DFT results

r2SCAN+rVV10 gives K2AgVS4 in Fddd, no. 70 a rate of change of the band gap with pressure of -2.9 meV/GPa, a computed slope of E_g versus the natural logarithm of volume of 0.06 eV, a computed a_V (lowest direct gap) of 0.19 eV and a K of 22.3 GPa.

PBEsol gives V2MoIr in P4/mmm, no. 123 a frequency of the lowest Γ-point optical mode (negative values denote imaginary frequencies) of 102.3 cm-1.